formula & symmetry & method & result \\
\hline
PdH (palladium hydride) & Fm$\bar{3}$m, #225 & PBE+D3 & cell volume 67.84 Å³; number of atoms in the cell 8; volume per atom 8.480 Å³ \\
ReRu & R$\bar{3}$m, #166 & DFT-PBEsol & conventional cell volume (hexagonal axes, 6 atoms) 83.95 Å³ \\
BaHfIr6Si4 & P6/mmm & PET-OMAD-S (machine-learned potential) & volume of the conventional unit cell 194.3 Å³; number of atoms in the cell 12 \\
Li$_2$S$_3$Sn & C2/c, #15 & DFT (r2SCAN) & unit cell volume 876.0 Å³; number of atoms in the cell 48 \\
Be$_2$Cl$_2$I$_4$Zn & Ibam, #72 & r2SCAN+rVV10 & volume of the unit cell (36 atoms) 1182 Å³; volume per atom 32.82 Å³ \\
FeSb$_3$Ti$_5$ & P6$_3$/mcm, #193 & DFT (r2SCAN) & volume of the conventional unit cell (Z = 2) 316.1 Å³; volume per atom 17.56 Å³ \\
Cu$_5$FO$_4$ & P2$_1$/m, #11 & DFT (r2SCAN) & unit cell volume (40 atoms) 495.2 Å³ \\
Ag$_2$AlCo & Fm$\bar{3}$m, #225 & DFT-PBE & unit-cell volume (Z = 4) 242.7 Å³ \\
Li2Ga2S3Se & C2 & PET-OMat-S+D3(BJ) (machine-learned potential) & volume of the conventional unit cell 324.0 Å³; number of formula units Z 2; volume per atom 20.25 Å³ \\
Ba$_2$Cu$_2$OS$_3$ & Fmmm, #69 & hybrid DFT (HSE06) & unit cell volume 711.0 Å³; number of atoms in the cell 32 \\
Sn3SiO8 & C2/m & PET-OMAD-S (machine-learned potential) & unit-cell volume (24 atoms) 263.2 Å³ \\
BaPbHf2O6 & Fm-3m & DFT (r2SCAN) & volume of the conventional unit cell (40 atoms) 573.8 Å³ \\
PbBiVO5 & C2/m & r2SCAN+rVV10 & conventional cell volume (Z = 4) 482.9 Å³ \\
SnO$_2$ (tin dioxide) & P6$_3$/mmc, #194 & hybrid DFT (HSE06) & unit cell volume (12 atoms) 341.2 Å³ \\
C$_3$PbSi$_3$Sn & Pmm2, #25 & DFT-PBE & unit cell volume (8 atoms) 122.4 Å³ \\
Cu$_5$Mo & P4/mmm, #123 & r2SCAN+D3(BJ) & volume of the conventional unit cell (6 atoms) 71.51 Å³ \\